{"compound": "Ag2CaGeS3Se", "space_group": "P21", "method": "r²SCAN", "computed energy band gap [eV]": 1.6}
{"compound": "RbKC2", "space_group": "Pmmn", "method": "HSEsol", "computed energy band gap [eV]": 4.8}
{"compound": "Sn2HfF8", "space_group": "C2/m", "system": "-0.75% biaxial strain in the (001) plane", "method": "HSE", "computed energy band gap [eV]": 5.0}
{"compound": "SnCu2MgTe3Se", "space_group": "Cm", "method": "SCAN", "computed energy band gap [eV]": 0.2}
{"compound": "CuPtSe3", "space_group": "C2/m", "method": "HSE", "computed energy band gap [eV]": 0.0}
{"compound": "SnIn2", "space_group": "Fm-3m", "method": "HSE", "computed energy band gap [eV]": 0.0}
{"compound": "SnInTmBr6", "space_group": "P312", "method": "r2SCAN+rVV10", "remark": "4f levels left out", "computed energy band gap [eV]": 3.1}
{"compound": "Fe4LaCaSi4", "space_group": "P4/mmm", "method": "MS-PBEl", "computed energy band gap [eV]": 0.0}